formula & symmetry & theory & result \\
\hline
SnHg$_2$Cs$_2$Br$_4$ & I4/mmm, #139 & r2SCAN+rVV10 & absorptive part of the interband relative permittivity at 0.5 eV 62; absorptive part of the interband relative permittivity at 0.75 eV 7.3; absorptive part of the interband relative permittivity at 1 eV 1.9; absorptive part of the interband relative permittivity at 1.25 eV 0.71; absorptive part of the interband relative permittivity at 1.5 eV 0.31; absorptive part of the interband relative permittivity at 2 eV 0.24 \\
Ni$_3$TaS$_4$ & P$\bar{4}$3m, #215 & r2SCAN & absorptive part of the interband relative permittivity at 0.5 eV 20; absorptive part of the interband relative permittivity at 0.75 eV 17; absorptive part of the interband relative permittivity at 1 eV 14; absorptive part of the interband relative permittivity at 1.25 eV 4.9; absorptive part of the interband relative permittivity at 1.5 eV 5.5; absorptive part of the interband relative permittivity at 2 eV 2.7 \\
Ba2CuZn3Sn4 & P-4m2 & r2SCAN & absorptive part of the interband relative permittivity at 3 eV 15; absorptive part of the interband relative permittivity at 5 eV 6.1 \\
Ni8P & I4/mmm & r2SCAN & absorptive part of the interband relative permittivity at 0.5 eV 98; absorptive part of the interband relative permittivity at 0.75 eV 64; absorptive part of the interband relative permittivity at 1 eV 47; absorptive part of the interband relative permittivity at 1.25 eV 40; absorptive part of the interband relative permittivity at 1.5 eV 35; absorptive part of the interband relative permittivity at 2 eV 21 \\
Mg$_2$Sc & P6/mmm, #191 & r2SCAN & absorptive part of the interband relative permittivity at 0.5 eV 50; absorptive part of the interband relative permittivity at 0.75 eV 60; absorptive part of the interband relative permittivity at 1 eV 39; absorptive part of the interband relative permittivity at 1.25 eV 19; absorptive part of the interband relative permittivity at 1.5 eV 18; absorptive part of the interband relative permittivity at 2 eV 11 \\
Zn$_9$Au$_4$Ca & I4/mcm, #140 & r2SCAN & absorptive part of the interband relative permittivity at 0.5 eV 156; absorptive part of the interband relative permittivity at 0.75 eV 83; absorptive part of the interband relative permittivity at 1 eV 45; absorptive part of the interband relative permittivity at 1.25 eV 28; absorptive part of the interband relative permittivity at 1.5 eV 23; absorptive part of the interband relative permittivity at 2 eV 19 \\
TlPdTb & P$\bar{6}$2m, #189 & r2SCAN & absorptive part of the interband relative permittivity at 0.5 eV 38; absorptive part of the interband relative permittivity at 0.75 eV 31; absorptive part of the interband relative permittivity at 1 eV 34; absorptive part of the interband relative permittivity at 1.25 eV 23; absorptive part of the interband relative permittivity at 1.5 eV 24; absorptive part of the interband relative permittivity at 2 eV 20 \\
Pd3GeBi2 & Cmc21 & r2SCAN & absorptive part of the interband relative permittivity at 3 eV 14; absorptive part of the interband relative permittivity at 5 eV 6.7 \\